When Ba2Pd3In6 (P-62m) is calculated with r2SCAN, the absorption of a small sphere in water (400 to 700 nm) is 25 μm²/μm³ and the absorption of a small sphere in water (700 to 1350 nm) is 4.3 μm²/μm³.
When Na₃BiO₃ (sodium bismuth oxide) (I-43m, no. 217) is calculated with r2SCAN, the field gradient Vzz (Na) is 1.15 ×10²¹ V/m², the field gradient's asymmetry (Na) is 0.35, the quadrupole coupling size (Na) is 2.88 MHz, the highest NQR line (Na) is 1.47 MHz, the field gradient Vzz (Bi) is -45.0 ×10²¹ V/m² and the field gradient's asymmetry (Bi) is 0.00.
When InAlO₃ (indium aluminum oxide) (R-3, no. 148) is calculated with HSE06, the calculated band gap is 4.33 eV.
When the 4H-SiC(0001)–ScPd interface is calculated with r²SCAN with HSE06 band edges (remark: this method failed its lab check), the electron barrier is 1.22 eV and the hole barrier is 1.91 eV.
When K₃LuAs₂ (potassium lutetium arsenide) (Ibam, no. 72) is calculated with r²SCAN+rVV10 shifted to the HSE06 gap, the calculated onset above band gap is 0.84 eV, the onset of direct absorption at 10 per μm is 2.65 eV, the direct absorption at 589 nm is 0.036 per μm and the efficiency of an ideal solar cell 0.5 μm thick by direct absorption is 9.8 %.
We ran r²SCAN+rVV10 on a KDyS₂(0001)/CaAgP(10-10) junction and found that its work of separation is 0.985 J/m², its shortest distance across is 2.90 Å and its interface dipole is -2.27 eV.
When intermetallic Mg₄AuGa (R-3m, no. 166) is calculated with r2SCAN, the wavelength (dip in reflectance) is 540 nm and the reflectance (dip in reflectance) is 39 %.
We ran r²SCAN+U and HSE06 on NiMnV₄O₁₂ (nickel manganese vanadium oxide) (C2, no. 5) (remark: signs depend on the cell's orientation) and found that its piezoelectric stress coefficient (e34) is 0.08 C/m² and its piezoelectric stress coefficient (e36) is -0.04 C/m².
When Pt₂GaCrO₈ (platinum gallium chromium oxide) (Cmmm, no. 65) is calculated with r2SCAN, the bulk modulus is 243 GPa.
We ran r2SCAN on intermetallic Pd₆Zn₅In (Cmmm, no. 65) and found that its nearest neighbours (Pd–Zn) is 2.62 Å and its nearest neighbours (Pd–In) is 2.74 Å.
We ran r2SCAN on Hf₄N₂AsTe (P-6m2, no. 187) (in the unit cell of Hf₄C₂AsTe) and found that its density of states within about 0.2 eV of the Fermi level is 0.402 states/eV per atom.
We ran r²SCAN+U on NiVO₄ (nickel vanadium oxide) (C2/m, no. 12) and found that its electrons per atom (filled shells, Ni 3d) is 8.0, its band centre from the Fermi level (filled shells, Ni 3d) is -3.47 eV, its electrons per atom (filled shells, V 3d) is 2.9, its band centre from the Fermi level (filled shells, V 3d) is -3.76 eV, its electrons per atom (filled shells, O 2p) is 4.8 and its band centre from the Fermi level (filled shells, O 2p) is -3.10 eV.
We ran r2SCAN on Y2Co5Ga2 (R-3m) and found that its elastic constant (C11) is 193 GPa, its elastic constant (C12) is 91.0 GPa, its elastic constant (C13) is 74.7 GPa, its elastic constant (C33) is 225 GPa, its elastic constant (C44) is 56.7 GPa and its elastic constant (C14) is 13.4 GPa.
When GaHI (Immm, no. 71) is calculated with r2SCAN, the hole mass (harmonic mean over directions) is 0.407 m_e.
We ran r2SCAN on scandium(III) sulfide (Pnma, no. 62) (evaluated at temperature T = 300 K) and found that its lattice thermal conductivity is 2.3 W/(m K), its isotopically pure lattice thermal conductivity is 2.3 W/(m K), its lattice thermal conductivity in 100 nm grains is 1.9 W/(m K), its lattice thermal diffusivity is 1.2 mm²/s, its isochoric heat capacity is 1.88 MJ/(m³ K) and its heat capacity weighted anharmonic linewidth percent of frequency is 3.4.
We ran PBEsol on ZrNb2Pt (P42/mmc) and found that its lowest optical phonon at the zone centre (negative if imaginary) is 88.36 cm⁻¹, its resistivity from phonons at 300 K (in the basal plane) is 57.55 μΩ cm, its resistivity from phonons at 300 K (along c) is 26.24 μΩ cm, its electron-phonon coupling constant λ is 0.403 and its electrons' mean free path at 300 K is 4.569 nm.
We ran r2SCAN on intermetallic ZrNbMn (I4mm, no. 107) and found that its quadrupole coupling size (Nb) is 45.9 MHz, its highest NQR line (Nb) is 7.65 MHz, its field gradient Vzz (Mn) is -0.36 ×10²¹ V/m², its field gradient's asymmetry (Mn) is 0.00, its quadrupole coupling size (Mn) is 2.90 MHz and its highest NQR line (Mn) is 0.870 MHz.
When free carriers (electrons) in layered perovskite Ta₂SrLi₂O₇ (I4/mmm, no. 139) is calculated with HSE06+SOC, the Seebeck coefficient at 300 K (doping 1e+18 per cm³) is -480 μV/K, the Seebeck coefficient at 300 K (doping 1e+19 per cm³) is -283 μV/K, the Seebeck coefficient at 300 K (doping 1e+20 per cm³) is -102 μV/K and the Seebeck coefficient at 300 K (doping 1e+21 per cm³) is -20 μV/K.
When CaLaCu4 (Immm) is calculated with r2SCAN, the interband ε2 (0.5 eV) is 85, the interband ε2 (0.75 eV) is 47, the interband ε2 (1 eV) is 31, the interband ε2 (1.25 eV) is 25, the interband ε2 (1.5 eV) is 19 and the interband ε2 (2 eV) is 9.1.
We ran r²SCAN+rVV10 and r²SCAN on BiAsS₃ (Pnma, no. 62) and found that its electron Frohlich coupling is 0.995, its electron polaron binding is 23 meV, its electron polaron mass is 0.35 m_e and its mean longitudinal polar phonon is 25 meV.
We ran WC on intermetallic BaCa₂Bi₂ (P-3m1, no. 164) and found that its electron effective mass is 0.48 electron masses.
When quadruple perovskite strontium copper titanate is calculated with r2SCAN, the bulk over shear modulus is 1.82, the longitudinal sound speed is 8.53 km/s, the transverse sound speed is 4.80 km/s, the mean sound speed is 5.34 km/s, the Debye temperature is 733 K and the minimum lattice thermal conductivity is 2.1 W/(m K).
When intermetallic ZrPdPt₄ (C2/m, no. 12) is calculated with r2SCAN, the absorption of a small sphere in water (400 to 700 nm) is 15 μm²/μm³ and the absorption of a small sphere in water (700 to 1350 nm) is 3.4 μm²/μm³.
When non-crystalline Fe₇₀Co₅B₂₅ (at.%) is calculated with r2SCAN (remark: a learned potential made the glass), the harmonic heat capacity (500 K) is 0.521 J/(g K) and the harmonic heat capacity (600 K) is 0.531 J/(g K).
When In₅Ge (indium germanide) (Cmmm, no. 65) is calculated with r2SCAN, the reflectance (450 nm) is 87 %, the reflectance (550 nm) is 87 %, the reflectance (633 nm) is 87 % and the reflectance (650 nm) is 87 %.
When GeS(100)/Sb₂Te₃(0001) is calculated with r²SCAN+rVV10 with HSE06 band edges, the valence offset (film less substrate) is -0.323 eV and the conduction offset (film less substrate) is 1.15 eV.
When TiN(001)/In₀.₅Ga₀.₅As(001) interface with Te substituted for As (impurity sheet density 1.44×10¹⁴ cm⁻²) is calculated with HSE06 (remark: the Fermi level reaches a band edge; a coarse k-mesh; an idealized interface; the same calculation in r2SCAN failed its lab check on Si and Ge), the shift of the electron barrier (doped less clean) is 0.26 eV.
We ran evGW0 from r²SCAN on β-GaS (P63/mmc) and found that its least direct gap by evGW0 is 3.25 eV. Experiment gives it a smallest direct gap of 3.05 eV (hexagonal).
We ran r²SCAN, from the Fermi surface on intermetallic AcPt₂Zn₄ (P4₂/mnm, no. 136) and found that its mean plasma frequency is 4.68 eV.
We ran r²SCAN with HSE06 band edges on ZrC on 6H-SiC(0001) (remark: this method failed its lab check) and found that its electron barrier is 1.75 eV and its hole barrier is 1.16 eV.
When AlAgSiSe₄ (I-4, no. 82) (evaluated at temperature T = 600 K) is calculated with r²SCAN+rVV10, the lattice thermal conductivity (a) is 1.1 W/(m K), the lattice thermal conductivity (b) is 1.1 W/(m K) and the lattice thermal conductivity (c) is 1.0 W/(m K).
We ran r²SCAN+rVV10 on Bi₂In₂Te₅ (bismuth indium telluride) (P-3m1, no. 164) and found that its formation energy is -0.27 eV per atom.